Simulation summary

We ran r2SCAN meta-GGA on HfTiCSe (R3m) and found that its free-carrier plasma energy without interband screening is 1.96 eV, its lowest unscreened intraband plasma energy over electric-field directions is 1.56 eV, its lowest plasmon frequency is 21.31 eV, its αs (opaque sample) is 53 %, its luminous transmittance T_lum for a 10 nm thin film is 39 % and its bandwidth of hyperbolic dispersion is 0.00 eV.

When La₆Si₂ON (Fm3̄m) is calculated with r2SCAN meta-GGA, the free-carrier plasma energy without interband screening is 4.56 eV, the lowest plasmon frequency is 7.30 eV, the αs (opaque sample) is 46 %, the luminous transmittance T_lum for a 10 nm thin film is 31 % and the average interband ε₂ between 800 and 2500 nm is 18.

We ran r2SCAN meta-GGA on Mn2Pd3Pt (Cmmm) and found that its free-carrier plasma energy without interband screening is 4.61 eV, its lowest unscreened intraband plasma energy over electric-field directions is 3.87 eV, its αs (opaque sample) is 38 %, its luminous transmittance T_lum for a 10 nm thin film is 16 %, its bandwidth of hyperbolic dispersion is 0.00 eV and its average interband ε₂ between 800 and 2500 nm is 35.

We ran r2SCAN meta-GGA on Ca₂Ni₂Ge₂N (C2/m) and found that its free-carrier plasma energy without interband screening is 3.85 eV, its lowest unscreened intraband plasma energy over electric-field directions is 2.28 eV, its lowest plasmon frequency is 14.47 eV, its αs (opaque sample) is 46 %, its luminous transmittance T_lum for a 10 nm thin film is 41 % and its bandwidth of hyperbolic dispersion is 0.00 eV.

We ran r²SCAN+rVV10 on Sc₅SnTe₅ (C2/m) and found that its free-carrier plasma energy without interband screening is 2.57 eV, its lowest unscreened intraband plasma energy over electric-field directions is 2.40 eV, its lowest plasmon frequency is 16.27 eV, its αs (opaque sample) is 62 %, its luminous transmittance T_lum for a 10 nm thin film is 37 % and its bandwidth of hyperbolic dispersion is 0.00 eV.

We ran r2SCAN meta-GGA on Sc₆CuAg₅ (Immm) and found that its free-carrier plasma energy without interband screening is 4.81 eV, its lowest unscreened intraband plasma energy over electric-field directions is 4.71 eV, its lowest plasmon frequency is 11.32 eV, its plasmonic quality factor −ε1/ε2 at 633 nm is 0.35, its αs (opaque sample) is 41 % and its luminous transmittance T_lum for a 10 nm thin film is 53 %.

We ran r2SCAN meta-GGA on Rh₄ZnB₃ (Pmmm) and found that its free-carrier plasma energy without interband screening is 4.81 eV, its lowest unscreened intraband plasma energy over electric-field directions is 3.61 eV, its lowest plasmon frequency is 13.38 eV, its αs (opaque sample) is 45 %, its luminous transmittance T_lum for a 10 nm thin film is 31 % and its bandwidth of hyperbolic dispersion is 0.00 eV.

When HfZrCTe (P3̄m1) is calculated with r2SCAN meta-GGA, the free-carrier plasma energy without interband screening is 3.36 eV, the lowest unscreened intraband plasma energy over electric-field directions is 2.94 eV, the lowest plasmon frequency is 19.03 eV, the plasmonic quality factor −ε1/ε2 at 633 nm is 0.00, the αs (opaque sample) is 50 % and the luminous transmittance T_lum for a 10 nm thin film is 38 %.

When Cu3Au-type HfRh₃ is calculated with r2SCAN meta-GGA, the free-carrier plasma energy without interband screening is 6.14 eV, the lowest plasmon frequency is 10.38 eV, the plasmonic quality factor −ε1/ε2 at 633 nm is 0.70, the αs (opaque sample) is 37 %, the luminous transmittance T_lum for a 10 nm thin film is 34 % and the average interband ε₂ between 800 and 2500 nm is 42.

We ran r2SCAN meta-GGA on Sr₂Mg₃ZnGe₄ (P4̄m2) and found that its free-carrier plasma energy without interband screening is 4.78 eV, its lowest unscreened intraband plasma energy over electric-field directions is 0.72 eV, its lowest plasmon frequency is 12.81 eV, its αs (opaque sample) is 47 %, its luminous transmittance T_lum for a 10 nm thin film is 29 % and its bandwidth of hyperbolic dispersion is 1.11 eV.

When Sr₂Ag₃Ga (Pmm2) is calculated with r2SCAN meta-GGA, the free-carrier plasma energy without interband screening is 4.31 eV, the lowest unscreened intraband plasma energy over electric-field directions is 4.06 eV, the lowest plasmon frequency is 8.40 eV, the plasmonic quality factor −ε1/ε2 at 633 nm is 1.0 and the αs (opaque sample) is 32 %.

When Cr₂AsSe (P6̄m2) is calculated with r2SCAN meta-GGA, the free-carrier plasma energy without interband screening is 2.62 eV, the lowest unscreened intraband plasma energy over electric-field directions is 2.36 eV, the lowest plasmon frequency is 19.39 eV, the αs (opaque sample) is 59 %, the luminous transmittance T_lum for a 10 nm thin film is 41 % and the bandwidth of hyperbolic dispersion is 0.00 eV.

We ran r²SCAN+rVV10 on Zr2Te3 (C2/c) and found that its free-carrier plasma energy without interband screening is 3.50 eV, its lowest unscreened intraband plasma energy over electric-field directions is 2.47 eV, its lowest plasmon frequency is 17.34 eV, its αs (opaque sample) is 56 %, its luminous transmittance T_lum for a 10 nm thin film is 40 % and its bandwidth of hyperbolic dispersion is 0.00 eV.

We ran r2SCAN meta-GGA on SrMgPt2Zn2 (P-3m1) and found that its free-carrier plasma energy without interband screening is 5.21 eV, its lowest unscreened intraband plasma energy over electric-field directions is 3.77 eV, its lowest plasmon frequency is 6.87 eV, its plasmonic quality factor −ε1/ε2 at 633 nm is 0.42 and its αs (opaque sample) is 36 %.

We ran r2SCAN meta-GGA on Ni9InSb2 (P4/mmm) and found that its free-carrier plasma energy without interband screening is 2.45 eV, its lowest unscreened intraband plasma energy over electric-field directions is 2.09 eV, its lowest plasmon frequency is 16.43 eV, its plasmonic quality factor −ε1/ε2 at 633 nm is 0.63, its αs (opaque sample) is 36 % and its luminous transmittance T_lum for a 10 nm thin film is 27 %.

When CeIrH₃ (Cmcm) is calculated with r2SCAN meta-GGA, the free-carrier plasma energy without interband screening is 3.61 eV, the lowest unscreened intraband plasma energy over electric-field directions is 0.84 eV, the lowest plasmon frequency is 15.10 eV, the αs (opaque sample) is 54 %, the luminous transmittance T_lum for a 10 nm thin film is 41 % and the bandwidth of hyperbolic dispersion is 1.73 eV.

We ran r2SCAN meta-GGA on ScNbSnC (P-6m2) and found that its free-carrier plasma energy without interband screening is 3.66 eV, its lowest unscreened intraband plasma energy over electric-field directions is 1.47 eV, its lowest plasmon frequency is 16.07 eV, its αs (opaque sample) is 45 %, its luminous transmittance T_lum for a 10 nm thin film is 26 % and its bandwidth of hyperbolic dispersion is 0.00 eV.

We ran r2SCAN meta-GGA on Pt₆InSn (P4/mmm) and found that its free-carrier plasma energy without interband screening is 2.95 eV, its lowest plasmon frequency is 19.99 eV, its αs (opaque sample) is 39 %, its luminous transmittance T_lum for a 10 nm thin film is 10 %, its bandwidth of hyperbolic dispersion is 0.00 eV and its average interband ε₂ between 800 and 2500 nm is 30.

When Pb₈Te (I4/mmm) is calculated with r2SCAN meta-GGA, the free-carrier plasma energy without interband screening is 6.27 eV, the lowest unscreened intraband plasma energy over electric-field directions is 6.20 eV, the lowest plasmon frequency is 13.07 eV, the plasmonic quality factor −ε1/ε2 at 633 nm is 0.59, the αs (opaque sample) is 24 % and the luminous transmittance T_lum for a 10 nm thin film is 16 %.

We ran r2SCAN meta-GGA on Mg₅InAl (P4/mmm) and found that its free-carrier plasma energy without interband screening is 6.24 eV, its lowest unscreened intraband plasma energy over electric-field directions is 6.07 eV, its lowest plasmon frequency is 11.41 eV, its plasmonic quality factor −ε1/ε2 at 633 nm is 1.1, its αs (opaque sample) is 21 % and its luminous transmittance T_lum for a 10 nm thin film is 16 %.

When V5Mo7 (C2/m) is calculated with r2SCAN meta-GGA, the free-carrier plasma energy without interband screening is 6.72 eV, the lowest unscreened intraband plasma energy over electric-field directions is 6.40 eV, the lowest plasmon frequency is 11.21 eV, the plasmonic quality factor −ε1/ε2 at 633 nm is 0.07, the αs (opaque sample) is 33 % and the luminous transmittance T_lum for a 10 nm thin film is 15 %.

When ScMgZrCu (P4mm) is calculated with r2SCAN meta-GGA, the free-carrier plasma energy without interband screening is 3.90 eV, the lowest unscreened intraband plasma energy over electric-field directions is 3.20 eV, the lowest plasmon frequency is 13.94 eV, the plasmonic quality factor −ε1/ε2 at 633 nm is 0.44, the αs (opaque sample) is 37 % and the luminous transmittance T_lum for a 10 nm thin film is 25 %.

We ran r2SCAN meta-GGA on ordered CaMg₀.₅Zn₃.₅ (P4̄m2) and found that its free-carrier plasma energy without interband screening is 6.76 eV, its lowest unscreened intraband plasma energy over electric-field directions is 6.32 eV, its lowest plasmon frequency is 11.28 eV, its plasmonic quality factor −ε1/ε2 at 633 nm is 2.0, its αs (opaque sample) is 22 % and its luminous transmittance T_lum for a 10 nm thin film is 40 %.

When LaMg₂Bi₂ (Cmcm) is calculated with r²SCAN+rVV10, the free-carrier plasma energy without interband screening is 4.19 eV, the lowest unscreened intraband plasma energy over electric-field directions is 1.24 eV, the lowest plasmon frequency is 12.30 eV, the αs (opaque sample) is 43 %, the luminous transmittance T_lum for a 10 nm thin film is 19 % and the bandwidth of hyperbolic dispersion is 0.62 eV.